Ti2AgLi [P4mm] / PBE / unit cell volume: 69.58 Å³ / number of formula units Z: 1